Simulation summary

* CaSrHf2O6 (calcium strontium hafnium oxide) (Pmm2): GGA-PBE unit-cell volume 143.0 Å³, number of formula units Z 1
* WMoS2Se2 (P-6m2): PET-OMat-S+D3(BJ) (machine-learned potential) unit-cell volume (6 atoms) 111.8 Å³, volume per atom 18.63 Å³
* BaAg5Se4 (Immm): r²SCAN+rVV10 unit-cell volume (Z = 2) 484.6 Å³
* CuNiP (F-43m): r2SCAN meta-GGA unit-cell volume (12 atoms) 150.3 Å³, volume per atom 12.52 Å³
* IrPtGeSi (Pmn21): GGA-PBEsol unit-cell volume (8 atoms) 120.7 Å³, volume per atom 15.08 Å³
* ilmenite-type magnesium metagermanate (R-3): r2SCAN meta-GGA unit-cell volume (hexagonal axes) 290.7 Å³, number of atoms in the cell 30
* CdHg3MgSe5 (cadmium mercury magnesium selenide) (C222): HSE06 hybrid DFT unit-cell volume 1150 Å³, number of atoms in the cell 40
* graphite (C) (P63/mmc): rev-vdW-DF2 unit-cell volume 34.80 Å³, number of atoms in the cell 4
* chalcopyrite magnesium silicon arsenide: PET-OMAD-S (machine-learned potential) unit-cell volume (16 atoms) 374.0 Å³, volume per atom 23.38 Å³
* CsLiCdO2 (cesium lithium cadmium oxide) (C2/m): SevenNet-l3i5 (machine-learned potential) unit-cell volume 368.9 Å³, number of formula units Z 4
* intermetallic Ti5Co7 (P-3m1): MACE-MPA-0 (machine-learned potential) unit-cell volume 154.6 Å³, number of formula units Z 1, volume per atom 12.89 Å³
* Lu2ScO3Cl3 (C2/m): BEEF-vdW unit-cell volume 678.2 Å³, number of atoms in the cell 36
* InFeO3 (indium iron oxide) (P63/mmc): PET-OMat-S (machine-learned potential) unit-cell volume 123.0 Å³, number of formula units Z 2, volume per atom 12.30 Å³
* CuMg30InV16O72 (P3): r2SCAN meta-GGA unit-cell volume 1196 Å³, number of atoms in the cell 120, volume per atom 9.970 Å³
* Mg6In2N (magnesium indium nitride) (Fm-3m): MS0 unit-cell volume 690.3 Å³, number of atoms in the cell 36, volume per atom 19.17 Å³
* Ag2BrI (R3m): GFN1-xTB (tight binding) unit-cell volume (hexagonal axes) 406.4 Å³, number of formula units Z 3, volume per atom 33.87 Å³